r²SCAN and r²SCAN+rVV10 gives KSmGeSe4 (P21) a clamped-ion dielectric permittivity ε(∞) of 5.42, a phonon contribution to the static permittivity of 4.68, a refraction index of 2.33, a refractive index anisotropy (Δn) of 0.359, a below-bandgap Fresnel reflectance of 0.159 and an electronic polarizability α$_e$ of 28.4 Å³ per formula unit. HSE predicts that RhMgY$_2$O$_6$ (P2$_1$/c, #14) has a clamped-ion dielectric permittivity ε(∞) of 5.00, a refraction index of 2.24, a refractive index anisotropy (Δn) of 0.104, a below-bandgap Fresnel reflectance of 0.146 and an electronic polarizability α$_e$ of 15.5 Å³ per formula unit. r²SCAN gives Cu3MoO3F3 (R3) a clamped-ion dielectric permittivity ε(∞) of 9.33, a phonon contribution to the static permittivity of 7.92, a refraction index of 3.05, a refractive index anisotropy (Δn) of 0.950, a below-bandgap Fresnel reflectance of 0.257 and an electronic polarizability α$_e$ of 21.0 Å³ per formula unit. HSE gives SnPtSe$_4$ (P2/m, #10) a clamped-ion dielectric permittivity ε(∞) of 11.9, a refraction index of 3.45, a refractive index anisotropy (Δn) of 0.713, a below-bandgap Fresnel reflectance of 0.303 and an electronic polarizability α$_e$ of 26.7 Å³ per formula unit. HSE predicts that Mg$_2$BaP$_2$ (P$\bar{3}$m1, #164) has a clamped-ion dielectric permittivity ε(∞) of 7.10, a refraction index of 2.66, a refractive index anisotropy (Δn) of 0.042, a below-bandgap Fresnel reflectance of 0.206 and an electronic polarizability α$_e$ of 19.9 Å³ per formula unit. HSE predicts that CrTiWO6 (P42nm) has a clamped-ion dielectric permittivity ε(∞) of 6.43, a refraction index of 2.54, a refractive index anisotropy (Δn) of 0.226, a below-bandgap Fresnel reflectance of 0.189 and an electronic polarizability α$_e$ of 14.7 Å³ per formula unit. HSE predicts that SrBF$_{10}$P (P$\bar{6}$2m, #189) has a clamped-ion dielectric permittivity ε(∞) of 1.84, a refraction index of 1.36, a refractive index anisotropy (Δn) of 0.003, a below-bandgap Fresnel reflectance of 0.023 and an electronic polarizability α$_e$ of 8.90 Å³ per formula unit. r²SCAN gives Bi2MgO4 (C2/m) a clamped-ion dielectric permittivity ε(∞) of 4.85, a phonon contribution to the static permittivity of 22.7, a refraction index of 2.20, a refractive index anisotropy (Δn) of 0.332, a below-bandgap Fresnel reflectance of 0.141 and an electronic polarizability α$_e$ of 14.1 Å³ per formula unit. r²SCAN predicts that SnSiF$_6$ (Fm$\bar{3}$m, #225) (remark: has imaginary modes) has a clamped-ion dielectric permittivity ε(∞) of 2.14, a refraction index of 1.46, a refractive index anisotropy (Δn) of 0.000, a below-bandgap Fresnel reflectance of 0.035, an electronic polarizability α$_e$ of 9.01 Å³ per formula unit and a highest longitudinal-optic (LO) polar mode frequency of 803 cm⁻¹. HSE gives FeCr2O4 (Cmcm) a clamped-ion dielectric permittivity ε(∞) of 5.39, a refraction index of 2.32, a refractive index anisotropy (Δn) of 0.069, a below-bandgap Fresnel reflectance of 0.158 and an electronic polarizability α$_e$ of 9.51 Å³ per formula unit. When FeCr2O4 (chromite, Fd-3m) is measured, the refractive index is 2.16 (at 589 nm, cubic). HSE predicts that ZrGe$_2$O$_6$ (P$\bar{3}$1m, #162) has a clamped-ion dielectric permittivity ε(∞) of 4.05, a refraction index of 2.01, a refractive index anisotropy (Δn) of 0.008, a below-bandgap Fresnel reflectance of 0.113 and an electronic polarizability α$_e$ of 11.3 Å³ per formula unit. HSE gives PNF$_2$ (Cmc2$_1$, #36) a clamped-ion dielectric permittivity ε(∞) of 2.25, a refraction index of 1.50, a refractive index anisotropy (Δn) of 0.216, a below-bandgap Fresnel reflectance of 0.040 and an electronic polarizability α$_e$ of 3.72 Å³ per formula unit. In experiments on PNF2 (P21/c), the refractive index is 1.463 (at 589 nm, greatest principal value, 293 K). r²SCAN gives Cs$_3$B$_{13}$H$_{16}$ (P23, #195) (remark: has imaginary modes) a clamped-ion dielectric permittivity ε(∞) of 2.37, a refraction index of 1.54, a refractive index anisotropy (Δn) of 0.000, a below-bandgap Fresnel reflectance of 0.045, an electronic polarizability α$_e$ of 35.7 Å³ per formula unit and a highest longitudinal-optic (LO) polar mode frequency of 2625 cm⁻¹. r²SCAN gives Sc2MoO6 (P42/mnm) a clamped-ion dielectric permittivity ε(∞) of 5.66, a phonon contribution to the static permittivity of 46.8, a refraction index of 2.38, a refractive index anisotropy (Δn) of 0.096, a below-bandgap Fresnel reflectance of 0.166 and an electronic polarizability α$_e$ of 15.3 Å³ per formula unit. r²SCAN and r²SCAN+rVV10 predicts that Y$_2$Te$_3$ (diyttrium tritelluride) (Fddd, #70) has a clamped-ion dielectric permittivity ε(∞) of 8.23, a phonon contribution to the static permittivity of 8.25, a refraction index of 2.87, a refractive index anisotropy (Δn) of 0.034, a below-bandgap Fresnel reflectance of 0.233 and an electronic polarizability α$_e$ of 29.2 Å³ per formula unit. HSE gives KIO$_2$F$_2$ (potassium difluorodioxoiodate) (Pca2$_1$, #29) a clamped-ion dielectric permittivity ε(∞) of 2.50, a refraction index of 1.58, a refractive index anisotropy (Δn) of 0.049, a below-bandgap Fresnel reflectance of 0.051 and an electronic polarizability α$_e$ of 8.33 Å³ per formula unit. Experimentally, KIO2F2 (Pca21) has a refractive index of 1.597 (at 1064 nm, greatest principal value). HSE predicts that Ca$_2$P$_2$Se$_6$ (P2$_1$/c, #14) has a clamped-ion dielectric permittivity ε(∞) of 5.86, a refraction index of 2.42, a refractive index anisotropy (Δn) of 0.050, a below-bandgap Fresnel reflectance of 0.173 and an electronic polarizability α$_e$ of 37.4 Å³ per formula unit. r²SCAN gives SnCaGeO$_5$ (C2/c, #15) a clamped-ion dielectric permittivity ε(∞) of 3.45, a phonon contribution to the static permittivity of 9.80, a refraction index of 1.86, a refractive index anisotropy (Δn) of 0.054, a below-bandgap Fresnel reflectance of 0.090 and an electronic polarizability α$_e$ of 11.0 Å³ per formula unit.